DFT results

compound, symmetry, case, functional, binding energy of one added He atom [eV], volume that one added He atom takes up [Å³], change of the cell's net moment with one He atom added [μB]
ZnCu2Lu3N, No. 227, He interstitial, DFT (r2SCAN), -1.71, 2.4, 0.00
Ga2Ag9Sr, No. 141, He interstitial, DFT (r2SCAN), -1.40, 10.8, 0.00